First-principles data

Li3NdSb2 in P-3m1; DFT-r2SCAN; volume 22.4 Å³ per atom
NiIn2Te4 in #1; r2SCAN+rVV10; elastic constant (C11) 44.7 GPa; elastic constant (C12) 28.0 GPa; elastic constant (C13) 23.4 GPa; elastic constant (C22) 44.3 GPa; elastic constant (C23) 24.0 GPa; elastic constant (C33) 42.3 GPa
C14H18BrF2NO3 in P21; r2SCAN+rVV10; electron density of states mass 6.8 m_e; effective density of conduction states at 300 K 4.5e+20 per cm³; distance to the next conduction band 0.00 eV; hole mass 10 m_e; hole density of states mass 13 m_e; effective density of valence states at 300 K 1.2e+21 per cm³
Ag2Cr2GeS6 in C2/m, (010) surface, ending in AgCr over 2 S and, on the other side, ending in GeS2 over AgCr; DFT-r2SCAN; mean surface energy 0.62 J/m²; filled surface states above valence top 0.32 eV; empty surface states below conduction bottom 0.16 eV; mean tensile surface stress averaged over directions 0.2 N/m
Sr2CuGe2O7 in #113, (100) slab, 4.1 Å thick layer; SOGGA; surface ionization energy 4.82 eV
orthorhombic YSi(001) grown on tetragonal Nb3Si(100); r2SCAN+rVV10; work of separation 2.72 J/m²; shortest distance across 2.52 Å; contact potential -0.62 eV
CaGeO3 wollastonite in P-1, O vacancy, site 2i at 0.26 0.32 0.27; r2SCAN with HSE06 band edges (remark: further charges may be stable); emission width at 300 K (electron capture at charge +2) 0.86 eV
LaMg2AuSn in #107; DFT-r2SCAN; plasma energy 3.5 eV; root mean square Fermi speed 0.53 ×10⁶ m/s; coupling weighted logarithmic mean phonon energy 10 meV; coupling weighted root mean square phonon energy 15 meV; lambda times mean square phonon energy 74 meV²; phonon energy below which half of lambda lies 8.7 meV
Ag2VF6 in #136; r2SCAN+U; largest spin moment within a sphere 0.79 μB; mean spin splitting in the top 1 eV of filled states 0.017 eV; mean spin splitting in the bottom 1 eV of empty states 0.010 eV; best other order less best altermagnet 0.1 meV per magnetic atom
CaZnVF6 in P-31c; r2SCAN+U; mean Bader basin volume (Ca) 12.0 Å³; mean Bader basin volume (Zn) 8.5 Å³; mean Bader basin volume (V) 10.4 Å³; mean Bader basin volume (F) 14.7 Å³
Sr2GaTiS5 in #36; DFT-r2SCAN; hole mass (along a) 4.7 m_e
Cs3Pb2NpSe6 in #12; r2SCAN+rVV10; volume 33.9 Å³ per atom
Ag2CdSiTe4 in #121; GW (G0W0@r2SCAN); theoretical band gap 1.20 eV
SrCa3Cu4N4 in #115, gap: HSE06, wavelength: 589, thickness: 500; r2SCAN with independent particles and HSE06's gap; spread of the onset of absorption between polarisations 0.41 eV; absorption coefficient at 589 nm 18.20 per μm; limiting solar efficiency of a film 500 nm thick 29.7 %; electronic permittivity by independent particles 8.06
NbNiSe3 in #11; r2SCAN+rVV10; field gradient Vzz (Ni) -2.81 ×10²¹ V/m²; field gradient's asymmetry (Ni) 0.02; quadrupole coupling size (Ni) 11.0 MHz; highest NQR line (Ni) 5.51 MHz; field gradient Vzz (Nb) 6.08 ×10²¹ V/m²; field gradient's asymmetry (Nb) 0.38
Ba2SrBi2 in #164, absolute temperature 600 K; r2SCAN+rVV10; frequency below which heat is carried (50%) 24 cm-1; frequency below which heat is carried (90%) 67 cm-1
TiW in P21/m; DFT-r2SCAN; interband ε2 (3 eV) 18; interband ε2 (5 eV) 17
AuF4 in #43, transition: Néel; HSE06 fit to orders; Curie-Weiss temperature by the fit to orders in HSE06 -26 K
zinc-blende tin monocarbide, neutral point defect Va_Sn, 32 atoms per supercell; DFT-r2SCAN; net spin moment of the cell 4.002 μB; largest spin moment on one atom 0.431 μB
Co2MnO6 in #64; r2SCAN+U+rVV10 shifted to the HSE06 gap; refractive index at long wavelengths 2.72; electronic permittivity 7.38; refractive index at 589 nm 3.01; birefringence at long wavelengths 0.647; birefringence at 589 nm 0.798; onset of direct absorption at 1 per μm 2.54 eV
pyrite-type zinc diselenide; r2SCANh; theoretical band gap 1.72 eV
HfPdNi2Ge2 in #99, (001) in-plane biaxial strain of +1%; PET-OMat-S (machine-learned potential); volume 15.0 Å³ per atom
C16H16BFeP in #2; r2SCAN+rVV10 shifted to the HSE06 gap; onset of direct absorption at 1 per μm 4.38 eV; theoretical onset above band gap 0.03 eV; onset of direct absorption at 10 per μm 5.92 eV; direct absorption at 589 nm 0.00 per μm; efficiency of an ideal solar cell 0.5 μm thick by direct absorption 0.0 %
Cu3Te6BrCl2 in P1; DFT-PBEsol; density 6.061 g/cm³; mean distance to the nearest neighbour 2.503 Å; lattice constant a 6.102 Å; lattice constant b 6.141 Å; lattice constant c 9.143 Å; mean distance from the Cu site to its 4 nearest neighbours 2.532 Å
melt-quenched amorphous Se-Sb-As (33 at.% Sb and 17 at.% As, balance Se); DFT-r2SCAN (remark: a learned potential made the glass); static dielectric constant 25.656
TaCo2Pd in #123; DFT-r2SCAN; absorption of a small sphere in water (400 to 700 nm) 6.4 μm²/μm³; absorption of a small sphere in water (700 to 1350 nm) 1.8 μm²/μm³
SrCd3(CO3)4 in #155; DFT-r2SCAN; mean electron mass 0.68 electron masses
CsSn2Br5 in #140, hole transport; HSE06 with spin–orbit coupling; highest power factor over relaxation time (300 K) 13 ×10¹⁰ W/(m K² s); highest power factor over relaxation time (600 K) 19 ×10¹⁰ W/(m K² s); highest power factor over relaxation time (900 K) 20 ×10¹⁰ W/(m K² s)
VFeRuAl in #216, negative charge carriers (e⁻); r2SCAN with spin–orbit coupling (remark: The undoped crystal's own electrons and holes change the coefficient by 10 μV/K or more up to 10²⁰ per cm³ at 300 K, up to 10²⁰ at 600 K and up to 10²¹ at 900 K, and the second set's often at heavier doping and lower temperature too. Those values hang on the overlap, and on giving electrons and holes the same relaxation time. HSE06 gives these bands a gap of 0.71 eV); Seebeck coefficient at 600 K (doping 1e+18 per cm³) -8 μV/K; Seebeck coefficient at 600 K (doping 1e+19 per cm³) -10 μV/K; Seebeck coefficient at 600 K (doping 1e+20 per cm³) -22 μV/K; Seebeck coefficient at 600 K (doping 1e+21 per cm³) -56 μV/K
Mg(HSO4)2 in P21/c; DFT-r2SCAN; electron Frohlich coupling 2.32; electron polaron binding 179 meV; electron polaron mass 0.86 m_e; hole Frohlich coupling 6.19; mean longitudinal polar phonon 75 meV
Tl2SnAs2S6 in P-3; r2SCAN+rVV10; highest phonon frequency 406 cm-1; highest longitudinal phonon frequency at gamma 406 cm-1; mean phonon frequency 172 cm-1; Debye temperature of the mean phonon frequency 329 K; widest phonon gap 61 cm-1; zero point energy 31.9 meV/atom
Bi6SeO12 in #148, point defect N_O, Wyck. 18f, x/a = 0.04, y/b = 0.16, z/c = 0.89; r2SCAN with HSE06 band edges; zero phonon line (hole capture at charge -1) 1.68 eV; relaxation energy (hole capture at charge -1) 0.88 eV; mean phonon energy (hole capture at charge -1) 61 meV; lower bound on the Huang Rhys factor (hole capture at charge -1) 14.6; emission peak if radiative (hole capture at charge -1) 0.80 eV